Simulation summary

## TaNbO4 (Cmmm, orthorhombic)
PET-OMat-S (machine-learned potential) results
conventional cell volume (12 atoms): 146.0 Å³

## BaCu2PBr (I4mm, tetragonal)
PET-OMat-S+D3(BJ) (machine-learned potential) results
cell volume V: 225.6 Å³
number of formula units Z: 2

## Sr3GaSb3 (P21/c, monoclinic)
r2SCAN+rVV10 results
cell volume (Z = 8): 1881 Å³

## platinum(IV) sulfide (PtS2) (P63mc, hexagonal)
GFN1-xTB (tight binding) results
remark: doubtful: it relaxed to a cell whose proportions differ from the given one's by over 8%
unit-cell volume (Z = 2): 101.5 Å³
volume per atom: 16.91 Å³

## TaRh (Pmma, orthorhombic)
hybrid DFT (HSE06) results
unit-cell volume: 186.4 Å³
number of atoms in the cell: 12
volume per atom: 15.54 Å³

## LaYN2 (R-3m)
DFT (PBE) results
conventional cell volume (hexagonal axes, 12 atoms): 200.2 Å³

## SbNTeO7 (C2, monoclinic)
DFT (r2SCAN) results
cell volume: 289.2 Å³
number of formula units Z: 2

## Er2Ni2Al (Immm, orthorhombic)
HISS results
cell volume: 181.9 Å³
number of atoms in the cell: 10